With RPA@r2SCAN, we obtain for Nb3Rh in Fm-3m an energy relative to the Pm-3n structure of 48.03 meV/atom.